Calculated properties

With r²SCAN, we obtain for Pd$_{4}$PtIn (space group No. 65) an average net Bader charge per Pd atom of -0.12 e, an average net Bader charge per Pt atom of -0.50 e and an average net Bader charge per In atom of 0.98 e. With r²SCAN, we obtain for Lu2PtSi (space group Amm2) an average net Bader charge per Lu atom of 1.65 e, an average net Bader charge per Pt atom of -2.01 e and an average net Bader charge per Si atom of -1.28 e. Calculations on C7H8N2OS2 (space group P-1) with r2SCAN+rVV10 yield an average net Bader charge per C atom of 0.22 e, an average net Bader charge per H atom of 0.13 e, an average net Bader charge per O atom of -1.15 e, an average net Bader charge per N atom of -0.82 e and an average net Bader charge per S atom of 0.10 e. With r2SCAN+rVV10, we obtain for LaBiOSe$_{2}$ (space group No. 129) an average net Bader charge per La atom of 2.06 e, an average net Bader charge per Bi atom of 1.13 e, an average net Bader charge per O atom of -1.34 e and an average net Bader charge per Se atom of -0.92 e. With r²SCAN, we obtain for Li$_{3}$Mg$_{2}$TaO$_{6}$ (space group No. 12) an average net Bader charge per Li atom of 0.90 e, an average net Bader charge per Mg atom of 1.75 e, an average net Bader charge per Ta atom of 2.95 e and an average net Bader charge per O atom of -1.53 e. With r²SCAN, we obtain for CaNi$_{4}$Ir$_{2}$ (space group No. 139) an average net Bader charge per Ca atom of 1.34 e, an average net Bader charge per Ni atom of -0.02 e and an average net Bader charge per Ir atom of -0.64 e. With r2SCAN+rVV10, we obtain for La$_{5}$Sn$_{2}$NTe (space group No. 123) an average net Bader charge per La atom of 1.42 e, an average net Bader charge per Sn atom of -1.90 e, an average net Bader charge per N atom of -1.81 e and an average net Bader charge per Te atom of -1.50 e. Calculations on Tl$_{2}$TiBr$_{5}$Cl (space group No. 107) with r2SCAN+rVV10 yield an average net Bader charge per Tl atom of 0.77 e, an average net Bader charge per Ti atom of 1.97 e, an average net Bader charge per Br atom of -0.58 e and an average net Bader charge per Cl atom of -0.63 e. Calculations on RhBi (space group No. 62) with r²SCAN yield an average net Bader charge per Rh atom of -0.43 e and an average net Bader charge per Bi atom of 0.43 e. With r²SCAN, we obtain for Cu$_{2}$PtSi (space group No. 71) an average net Bader charge per Cu atom of 0.17 e, an average net Bader charge per Pt atom of -1.08 e and an average net Bader charge per Si atom of 0.74 e. With r²SCAN, we obtain for Hf4Ga2CN (space group P-3m1) an average net Bader charge per Hf atom of 1.62 e, an average net Bader charge per Ga atom of -1.11 e, an average net Bader charge per C atom of -2.25 e and an average net Bader charge per N atom of -2.02 e. Calculations on C$_{12}$H$_{18}$N$_{2}$O$_{2}$ (space group No. 15) with r2SCAN+rVV10 yield an average net Bader charge per C atom of 0.23 e, an average net Bader charge per H atom of 0.10 e, an average net Bader charge per O atom of -1.23 e and an average net Bader charge per N atom of -1.06 e. Calculations on Zr$_{2}$CoRu (space group No. 225) with r²SCAN yield an average net Bader charge per Zr atom of 1.46 e, an average net Bader charge per Co atom of -0.96 e and an average net Bader charge per Ru atom of -1.96 e. Calculations on Y$_{4}$CuTe (space group No. 62) with r²SCAN yield an average net Bader charge per Y atom of 1.06 e, an average net Bader charge per Cu atom of -2.44 e and an average net Bader charge per Te atom of -1.81 e. Calculations on LaCuSnSe$_{3}$ (space group No. 62) with r²SCAN yield an average net Bader charge per La atom of 1.82 e, an average net Bader charge per Cu atom of 0.39 e, an average net Bader charge per Sn atom of 0.97 e and an average net Bader charge per Se atom of -1.06 e. With r²SCAN, we obtain for Bi2PtO4 (space group P4/ncc) an average net Bader charge per Bi atom of 1.84 e, an average net Bader charge per Pt atom of 0.87 e and an average net Bader charge per O atom of -1.14 e.